When Hf2ZrCr2N5 (space group No. 160) is calculated with DFT-PBEsol (remark: another spin order may be lower), the net magnetic moment is 4.67 μB/formula unit.